{"formula": "CaNbSi2O7", "sg": "C2", "xc": "DFT-r2SCAN", "hole eff. mass (7° from ab-plane normal) [m_0]": 9.6, "effective mass of holes in the b direction [m_0]": 33}
{"formula": "Ca₂HfSe₄", "sg": "Pbam", "xc": "r2SCAN+rVV10", "effective mass of holes in the b direction [m_0]": 0.58, "hole effective mass along the c axis [m_0]": 0.69, "effective hole mass parallel to a [m_0]": 1.4}
{"formula": "SrBi₄S₇", "sg": "Cm", "xc": "r2SCAN+rVV10", "effective mass of holes in the b direction [m_0]": 0.69, "m_h at 7° to the (100) plane normal [m_0]": 0.91, "hole mass 7° off the c-axis [m_0]": 1.3}
{"formula": "Mn5O8", "sg": "C2/m", "xc": "r2SCAN+U", "m_h at 11° to the (100) plane normal [m_0]": 1.5, "effective mass of holes in the b direction [m_0]": 2.8, "hole mass 11° off the c-axis [m_0]": 6.7}
{"formula": "Ba₆Ge₂O", "sg": "P2₁/c", "xc": "DFT-r2SCAN", "hole effective mass along a direction 25° from [101] [m_0]": 1.2, "effective mass of holes in the b direction [m_0]": 3.0, "hole effective mass along a direction 11° from [101̄] [m_0]": 3.0}
{"formula": "CdIn₂UCl₈", "sg": "P2/m", "xc": "r2SCAN+U", "effective mass of holes in the b direction [m_0]": 1.1, "hole eff. mass (5° from ab-plane normal) [m_0]": 1.2, "valence-band hole effective mass at an angle of 5° to a [m_0]": 5.2}
{"formula": "Mg₃VBr₈", "sg": "R3̄m", "xc": "r2SCAN+U+rVV10", "m_h* (ab plane) [m_0]": 10, "hole effective mass along the c axis [m_0]": 17}
{"formula": "AgBOF₂", "sg": "P2₁/c", "xc": "DFT-r2SCAN", "effective mass of holes in the b direction [m_0]": 16, "valence-band hole effective mass at an angle of 2° to a [m_0]": 19}
{"formula": "C16H16CuN4O8", "sg": "P-1", "xc": "r2SCAN+rVV10", "hole mass 4° off the c-axis [m_0]": 4.4, "effective hole mass at 4 degrees from the direction perpendicular to the a–c plane [m_0]": 9.7}
{"formula": "P2Se2O9", "sg": "Cc", "xc": "DFT-r2SCAN", "m_h at 5° to the (100) plane normal [m_0]": 1.7, "hole mass 5° off the c-axis [m_0]": 2.0, "effective mass of holes in the b direction [m_0]": 2.4}
{"formula": "Cs₂Nd₂PaSe₆", "sg": "C2/m", "xc": "r2SCAN+rVV10", "effective hole mass parallel to a [m_0]": 41}
{"formula": "Sc₃AlSe₆", "sg": "Cmc2₁", "xc": "DFT-r2SCAN", "effective hole mass parallel to a [m_0]": 0.28, "hole effective mass along the c axis [m_0]": 1.5, "effective mass of holes in the b direction [m_0]": 4.0}
{"formula": "La3Al2MoO9", "sg": "P-3m1", "xc": "r2SCAN+U", "m_h* (ab plane) [m_0]": 2.6}
{"formula": "Li₄BeO₃", "sg": "Cc", "xc": "DFT-r2SCAN", "effective mass of holes in the b direction [m_0]": 5.2, "m_h at 9° to the (100) plane normal [m_0]": 6.5, "hole mass 9° off the c-axis [m_0]": 46}
{"formula": "CaSn₅Te₆", "sg": "C2/m", "xc": "r2SCAN+rVV10", "hole eff. mass (4° from ab-plane normal) [m_0]": 0.073, "effective mass of holes in the b direction [m_0]": 0.13, "valence-band hole effective mass at an angle of 4° to a [m_0]": 0.21}
{"formula": "C₁₀H₁₆O", "sg": "P2₁", "xc": "r2SCAN+rVV10", "hole effective mass m_h* normal to the (001) plane [m_0]": 7.1, "effective mass of holes in the b direction [m_0]": 30}